{"formula": "SrCaSnN", "sg": "Cmcm", "xc": "r2SCAN", "remark": "metallic, and in good metals electrons carry most of the heat", "Pugh ratio (K/G)": 1.51, "longitudinal wave velocity [km s⁻¹]": 4.51, "transverse wave speed c_T [km s⁻¹]": 2.67, "average speed of sound [km s⁻¹]": 2.96, "T_D [K]": 306, "minimum lattice thermal conductivity [W m-1 K-1]": 0.66}